First-principles data

Task: estimate the r²SCAN result for VFe4Pd15 (space group P4/mmm).
Answer: occupation n_3d per V atom 3.6, centre of gravity of the occupied V 3d states with respect to the Fermi energy -1.88 eV, occupation n_3d per Fe atom 6.3, centre of gravity of the occupied Fe 3d states with respect to the Fermi energy -4.13 eV, occupation n_4d per Pd atom 9.3 and centre of gravity of the occupied Pd 4d states with respect to the Fermi energy -2.99 eV

Q: What does r²SCAN+rVV10 give for Na5PaTe5 (space group C2/m)?
A: The occupation n_6d per Pa atom is 2.8, the occupation n_5f per Pa atom is 1.7, the DOS-weighted average of E − E_VBM over occupied Pa 5f states is -0.85 eV, the occupation n_5s per Te atom is 1.7, the DOS-weighted average of E − E_VBM over occupied Te 5s states is -9.84 eV and the occupation n_5p per Te atom is 4.8.

Task: estimate the r²SCAN result for EuLuSi4N7 (space group P6_3mc).
Answer: occupation n_4f per Lu atom 14, DOS-weighted average of E − E_VBM over occupied Lu 4f states -4.78 eV, occupation n_3p per Si atom 1.1, DOS-weighted average of E − E_VBM over occupied Si 3p states -7.54 eV, occupation n_2p per N atom 4.4 and DOS-weighted average of E − E_VBM over occupied N 2p states -5.91 eV

Task: estimate the r²SCAN result for FrOH·H2O (space group Cmc21).
Answer: occupation n_2p per O atom 5.1, DOS-weighted average of E − E_VBM over occupied O 2p states -2.05 eV, occupation n_1s per H atom 0.4 and DOS-weighted average of E − E_VBM over occupied H 1s states -5.72 eV